r2SCAN with spin–orbit coupling run on VNi6Rh2 [C2/m] finished: magnetization due to electron spin = 0.42 T